According to HSE06 hybrid DFT, Al on Mg's site in MgZnSeS (R3m) has a (+/0) thermodynamic transition level above the valence band edge of 2.98 eV and a (+/0) thermodynamic transition level below the conduction band edge of 0.04 eV.
According to r2SCAN meta-GGA, Nb4ZnGa (P4/mcc) has a 4d orbital population per Nb atom (occupied states) of 4.3, a niobium 4d band centre (filled states only, Fermi level at zero) of -1.80 eV, a 3d orbital population per Zn atom (occupied states) of 9.9, a zinc 3d band centre (filled states only, Fermi level at zero) of -7.25 eV, a 4s orbital population per Ga atom (occupied states) of 1.0 and a gallium 4s band centre (filled states only, Fermi level at zero) of -7.07 eV.
According to r2SCAN meta-GGA, BaBi2Ga2O7 (C2) has a magnitude of the Bi quadrupole coupling constant of 507 MHz, a highest ν_NQR(Bi) of 84.4 MHz, a V_zz(Ga) of 3.77 ×10²¹ V/m², a η_Q(Ga) of 0.48, a magnitude of the Ga quadrupole coupling constant of 15.6 MHz and a highest ν_NQR(Ga) of 8.09 MHz.
At the HSEsol level, F6INa (R-3m) shows a strong-absorption edge at α = 10 × 10⁴ cm⁻¹ of 4.911 eV, an optical reflectance for 589 nm light of 5.606 %, a real part of the complex refractive index at 589 nm of 1.620, a k (589 nm) of 0.000, a real part of the complex refractive index at 193 nm of 0.407 and a k (193 nm) of 0.726.
According to r2SCAN meta-GGA, Mg3Ti2Al18 (Fd-3m) has a CIELAB lightness of 86, an a* value of 0.00, a colour coordinate b* of -2 and a C* of 2.
At the r2SCAN+rVV10 level, Ba2NbS4 (I4/mmm) shows an incompressibility of 68 GPa.
At the r2SCAN + spin-orbit coupling level, mobile electrons in Br5CdCs3 (I4/mcm) shows a S at carrier concentration 1e+18 cm⁻³ and T = 900 K of -550 uV/K, a S at carrier concentration 1e+19 cm⁻³ and T = 900 K of -354 uV/K and a S at carrier concentration 1e+20 cm⁻³ and T = 900 K of -168 uV/K.
At the r2SCAN meta-GGA level, Al4EuIrSi2 (P4/mmm) shows an optical reflectivity R at 450 nm of 48 %, an optical reflectivity R at 550 nm of 49 %, an optical reflectivity R at 633 nm of 49 % and an optical reflectivity R at 650 nm of 50 %.
According to r2SCAN+rVV10, Rb2TlPaI8 (P-1) has a distance to the convex hull of 27 meV/atom, an atomisation energy per atom of 3.07 eV/atom, a ρ of 4.94 g/cm^3 and a formation energy E_f calculated with spin–orbit coupling (SOC) of -1.178 eV/atom.
According to r2SCAN meta-GGA, Mg5O6Zn (C2/m) has a Mg a-axis RMS displacement at 298 K of 0.064 Å, a root-mean-square displacement of magnesium atoms along b at 298 K of 0.064 Å, a √⟨u_c²⟩ of Mg at 298 K of 0.064 Å, a Zn a-axis RMS displacement at 298 K of 0.068 Å, a root-mean-square displacement of zinc atoms along b at 298 K of 0.067 Å and a √⟨u_c²⟩ of Zn at 298 K of 0.067 Å.
According to GW (G0W0@HSE06), PrAs2 (P21/c) (remark: 4f levels left out) has a calculated band gap of 0.45 eV.
At the r2SCAN + spin-orbit coupling level, hole transport in Ru2SiZr (Fm-3m) (remark: The undoped crystal's own electrons and holes change the coefficient by 10 μV/K or more up to 10¹⁹ per cm³ at 600 K and up to 10¹⁹ at 900 K, and the second set's often at heavier doping and lower temperature too. Those values hang on the gap, and on giving electrons and holes the same relaxation time. HSE06 gives these bands a gap of 0.89 eV) shows a S at carrier concentration 1e+18 cm⁻³ and T = 900 K of 128 uV/K, a S at carrier concentration 1e+19 cm⁻³ and T = 900 K of 168 uV/K and a S at carrier concentration 1e+20 cm⁻³ and T = 900 K of 152 uV/K.
According to r2SCAN+DMFT at 600 K with a fixed double counting, paramagnetic, Mn3P4V (Pm) has a paramagnetic DMFT band gap of 0.0 eV, a maximum DMFT instantaneous local moment √⟨m_z²⟩ of 2.22 μB and a long-time μ_loc (DMFT) of 1.23 μB.
At the r2SCAN+rVV10 with independent particles and HSE06's gap level, BiSbSe2Te (R3m) (lattice parameters and atomic positions from r2SCAN+rVV10) (remark: at long wavelengths) shows a refraction index of 4.72 and a refractive index anisotropy (Δn) of 0.370.
At the r2SCAN meta-GGA level, perovskite gadolinium scandium oxide shows a VB1–VB2 splitting in the spin channel of the VBM of 0.00 eV.
According to r2SCAN meta-GGA, MoN6TaW4 (P-6m2) has an atomic volume of 10.3 Å³ per atom.
At the r2SCAN meta-GGA level, B2Ir7Y3 (R-3m) shows an unscreened plasma frequency of 2.30 eV, a Fermi velocity v_F (rms) of 1.89 ×10⁵ m/s, a ρλ of 19.3 ×10⁻¹⁶ Ω m², a ħω_p,min of 2.25 eV, a largest intraband plasma frequency of 2.41 eV and a product of resistivity and electron mean free path along the most favourable axis of 17.9 ×10⁻¹⁶ Ω m².
According to r2SCAN+rVV10 with HSE06 band edges, Pa-3 PtP2(100) on I4mm Pb2ZrTiO6(110) [perovskite (100)] has a valence band step from Pb2ZrTiO6 to PtP2 of 1.93 eV.
At the r2SCAN + spin-orbit coupling level, S3SeW2 (Pm) (remark: The undoped crystal's own electrons and holes change the coefficient by 10 μV/K or more up to 10¹⁸ per cm³ at 900 K, and the second set's often at heavier doping and lower temperature too. Those values hang on the gap, and on giving electrons and holes the same relaxation time. r2SCAN usually makes a gap too narrow. HSE06 gives these bands a gap of 1.39 eV) shows an intrinsic electrical conductivity divided by the relaxation time at 600 K of 0.00027 ×10¹⁸ per Ω m s and an intrinsic electrical conductivity divided by the relaxation time at 900 K of 0.014 ×10¹⁸ per Ω m s.
At the HSEsol level, huntite-type gadolinium ferroborate shows a calculated minimum direct band gap of 3.78 eV.
At the r2SCAN meta-GGA level, Pr3Cu3Sb4 (I-43d) shows a rigidity modulus of 51.5 GPa, a modulus of elasticity of 126 GPa, a Poisson's ratio (μ) of 0.23, a ρ of 7.76 g/cm^3, a bulk modulus of elasticity of 77.1 GPa and a universal anisotropy index (5G_V/G_R + K_V/K_R − 6) of 0.00.
At the r2SCAN meta-GGA level, a (001)-oriented Er3LaS6 surface (P2_1/m) (terminated by S over ErS) (remark: 4f levels left out) shows a direction-averaged surface stress (tensile positive) of 0.5 N/m.
At the r2SCAN meta-GGA level, AgAlZn (P3m1) shows a wavelength of the dip in reflectivity of 470 nm and a minimum reflectance of the dip of 75 %.
At the r2SCAN meta-GGA level, Ag4MgP2 (R-3m) (remark: elastically unstable) shows an elastic tensor component C11 of 99.0 GPa, an elastic tensor component C12 of 127 GPa, an elastic tensor component C13 of 59.4 GPa, an elastic tensor component C33 of 86.8 GPa, an elastic tensor component C44 of 8.4 GPa and an elastic tensor component C14 of -7.5 GPa.